compound & space group & system & method & result \\
\hline
fcc platinum & - & +3% (001) biaxial strain & EAM (force field) & elastic strain energy 5.000 meV per atom; mean in-plane stress (negative in compression) 1.471 GPa \\
K₃Cu₃Se₂S & Cmcm, orthorhombic & anion: S & r2SCAN+rVV10 & energy change on hydrolysis to give H₂S -0.08 eV per H₂O \\
B2 LuAu & Pm3̄m, cubic & - & PBEsol with the coupling to phonons & electronic specific heat coefficient γ 3.21 mJ/(mol K²) \\
AlBP2 & R3m & -0.8% uniaxial strain along [0001] & DFT (PBEsol) & C33 288.3 GPa; C44 61.30 GPa; elastic strain energy 0.835 meV per atom; σ_uniaxial (tensile > 0) -2.095 GPa; VRH Poisson's ratio 0.233; polycrystalline P-wave velocity 8.858 km s⁻¹ \\